First-principles data

DFT (r2SCAN) predicts that As₂Co₂La (space group I4/mmm, #139) has a pressure coefficient dω/dp of the highest optical phonon of 3.0 cm-1/GPa, a Gruneisen parameter of the highest phonon mode of 1.03, a lowest mode Grüneisen parameter γ_i, excluding modes below 50 cm-1 of 0.65 and a volumetric elastic modulus of 94 GPa.
DFT (r2SCAN) gives CaY4S7 (space group Cm) a powder d_eff of 3.12 pm/V, a largest second-harmonic generation d coefficient for all-parallel polarisations of 6.40 pm/V and a Miller coefficient of 0.025 pm/V.
hybrid DFT (HSE06) gives BrCaO₆Rh (space group P312, #149) (on the lattice of CaRhO6I) a calculated E_g of 1.66 eV.
HSE06+SOC predicts that n-type conduction in O₅Se₂Zn (space group Pbcn, #60) has a thermopower at 900 K for a doping level of 1e+18 cm⁻³ of -688 μV K⁻¹, a thermopower at 900 K for a doping level of 1e+19 cm⁻³ of -490 μV K⁻¹, a thermopower at 900 K for a doping level of 1e+20 cm⁻³ of -294 μV K⁻¹ and a thermopower at 900 K for a doping level of 1e+21 cm⁻³ of -121 μV K⁻¹.